Simulation summary

SevenNet-l3i5 (machine-learned potential) gives Ta2WMoCo8 (space group P3m1) a unit cell volume of 148.5 Å³, a number of formula units Z of 1 and a volume per atom of 12.38 Å³.
HSE06+D3 predicts that GaTe (space group No. 166) has a conventional cell volume (hexagonal axes) of 345.5 Å³ and a number of atoms in the cell of 12.
LDA gives GeO (space group No. 31) a cell volume (Z = 2) of 58.23 Å³.
PBE+D3 gives ZnGeN2 (space group R3m) a cell volume (hexagonal axes, Z = 3) of 141.5 Å³.